Simulation summary

Task: estimate the r2SCAN meta-GGA result for Cd$_{2}$TeSe in P$\bar{4}$m2.
Answer: Fröhlich polaron binding energy E$_{p}$ (hole) 17 meV and binding energy E$_{b}$ of the Frohlich electron polaron 7 meV